Simulation summary

- Co$_3$Pd, (0001)-oriented film, thickness of about 8 Å, with substitution of the outermost Pd by W: PBEsol+DMFT electronic specific heat coefficient C$_{el}$/T 63.80 mJ/(mol K²)
- MoSe$_4$V in P$\bar{6}$m2, no. 187: PBEsol+DMFT electronic specific heat coefficient C$_{el}$/T 15.090 mJ/(mol K²)
- Sc4HfZrCo6 in I4/mmm: PBEsol+DMFT electronic specific heat coefficient C$_{el}$/T 45.26 mJ/(mol K²)
- B$_2$Nb in R$\bar{3}$m, no. 166: PBEsol+DMFT electronic specific heat coefficient C$_{el}$/T 0.852 mJ/(mol K²) [measured: B2Nb (P6/mmm): Sommerfeld coefficient = 2.361 mJ/(mol K²)]
- Al$_4$Ni in I4/m, no. 87, -1.2% isotropic strain within the (001) plane: PBEsol+DMFT electronic specific heat coefficient C$_{el}$/T 5.190 mJ/(mol K²)
- Hf$_3$Se$_5$Te$_3$Ti in P3m1, no. 156: PBEsol+DMFT electronic specific heat coefficient C$_{el}$/T 5.21 mJ/(mol K²)
- Ni$_8$Sn in I4/mmm, no. 139: PBEsol+DMFT electronic specific heat coefficient C$_{el}$/T 82.350 mJ/(mol K²)
- Ba$_2$O$_6$TaTi in P4/mmm, no. 123, in the unit cell of Ba$_2$ZrTaO$_6$: PBEsol+DMFT electronic specific heat coefficient C$_{el}$/T 19.51 mJ/(mol K²)
- WTiSSe2Te in P3m1: PBEsol+DMFT electronic specific heat coefficient C$_{el}$/T 3.120 mJ/(mol K²)
- CrFe$_2$Ru in P4/mmm, no. 123: PBEsol+DMFT electronic specific heat coefficient C$_{el}$/T 20.528 mJ/(mol K²)
- C$_4$Cr$_2$NbTa in R3m, no. 160, R3m chemical order, 20% hetero-pairs: PBEsol+DMFT electronic specific heat coefficient C$_{el}$/T 38.488 mJ/(mol K²)
- Ti2ZnN in P63/mmc: PBEsol+DMFT electronic specific heat coefficient C$_{el}$/T 5.800 mJ/(mol K²)
- Pd$_2$PtSe$_6$ in R$\bar{3}$, no. 148: PBEsol+DMFT electronic specific heat coefficient C$_{el}$/T 9.207 mJ/(mol K²)
- HfTiGe in P-62m: PBEsol+DMFT electronic specific heat coefficient C$_{el}$/T 3.810 mJ/(mol K²)
- C$_2$N$_3$Ti$_5$ in Immm, no. 71: PBEsol+DMFT electronic specific heat coefficient C$_{el}$/T 9.57 mJ/(mol K²)
- Ni$_3$Pt$_2$ in I4/mmm, no. 139, (110) facet, 3.8-Å-thick slab: PBEsol+DMFT electronic specific heat coefficient C$_{el}$/T 90.65 mJ/(mol K²)